Simulation summary

InPt$_{5}$ [#12] by r2SCAN → CIELAB lightness 85, CIE a* 1, CIELAB b* (+ yellow, − blue) 5, C*$_{ab}$ 5